## trigonal Al3BN2As2 [P3m1, trigonal]
HSE results
unit cell volume (Z = 1): 111.8 Å³
volume per atom: 13.97 Å³